DFT results

Within r2SCAN meta-GGA, rhombohedral MnIrS3 in R-3 (absolute temperature 600 K) (remark: metallic, and in good metals electrons carry most of the heat; the lattice part leaves out scattering by electrons, so may be too high) is found to have a lattice thermal conductivity within one 100 nm grain (a) of 2.5 W/(m K), a lattice thermal conductivity within one 100 nm grain (b) of 2.5 W/(m K) and a lattice thermal conductivity within one 100 nm grain (c) of 1.5 W/(m K). Within rev-vdW-DF2, GeC in Ama2 is found to have a theoretical band gap of 0.00 eV. La2Pt6GaB in I4mm was studied in r2SCAN meta-GGA, where its bulk modulus equals 150 GPa. RhPt2Sn in P4/mmm (+1.2% uniaxial strain along [110]) was studied in HSE06 hybrid DFT, where its theoretical band gap equals 0.00 eV. Within r²SCAN+SOC, hole carriers in triclinic SrCaYBiO6 in P-1 is found to have a Seebeck coefficient at 900 K (doping 1e+18 per cm³) of 875 μV/K, a Seebeck coefficient at 900 K (doping 1e+19 per cm³) of 676 μV/K, a Seebeck coefficient at 900 K (doping 1e+20 per cm³) of 478 μV/K and a Seebeck coefficient at 900 K (doping 1e+21 per cm³) of 282 μV/K. Within r2SCAN meta-GGA, tetragonal Ti2RhSn in P4/mmm is found to have an elastic constant (C11) of 180 GPa, an elastic constant (C12) of 146 GPa, an elastic constant (C13) of 118 GPa, an elastic constant (C33) of 228 GPa, an elastic constant (C44) of 82.2 GPa and an elastic constant (C66) of 91.4 GPa. orthorhombic TaNb12In3 in Pmmm was studied in r2SCAN meta-GGA, where its states at the Fermi level per eV per atom of its element (Ta 5d) equals 0.60, its states at the Fermi level per eV per atom of its element (Nb 4d) equals 1.19, its states at the Fermi level per eV per atom of its element (In 5s) equals 0.026 and its states at the Fermi level per eV per atom of its element (In 5p) equals 0.29. Titanium replacing scandium (12-fold site) in monoclinic Sc5Pd4Si6 in C2/m (1/10 substitution) was studied in HSE06 hybrid DFT, where its substitution energy equals 0.69 eV.